DFT results

crystal & symmetry & method & result \\
\hline
Pd$_{9}$VZr$_{2}$ & No. 123 & r2SCAN & partial DOS of Zr 4d states at E$_{F}$ per eV and Zr atom 0.24; partial DOS of V 3d states at E$_{F}$ per eV and V atom 1.02; partial DOS of Pd 4d states at E$_{F}$ per eV and Pd atom 0.073 \\
CuGaIrPt & No. 216 & r2SCAN & partial DOS of Ir 5d states at E$_{F}$ per eV and Ir atom 0.61; partial DOS of Pt 5d states at E$_{F}$ per eV and Pt atom 0.29; partial DOS of Cu 3d states at E$_{F}$ per eV and Cu atom 0.17; partial DOS of Ga 4s states at E$_{F}$ per eV and Ga atom 0.017; partial DOS of Ga 4p states at E$_{F}$ per eV and Ga atom 0.10 \\